Computed values

wurtz-stannite AgCd2GaSe4 in Pmn21, electrons
functional: r2SCAN+SOC
maximum power factor divided by relaxation time at 300 K: 1.2 ×10¹⁰ W/(m K² s)
maximum power factor divided by relaxation time at 600 K: 3.4 ×10¹⁰ W/(m K² s)
maximum power factor divided by relaxation time at 900 K: 6.2 ×10¹⁰ W/(m K² s)

YNi$_2$As$_2$ (yttrium nickel arsenide) in P4/nmm, #129
functional: r2SCAN
average Bader charge of Y: 1.76 e
average Bader charge of Ni: -0.22 e
average Bader charge of As: -0.66 e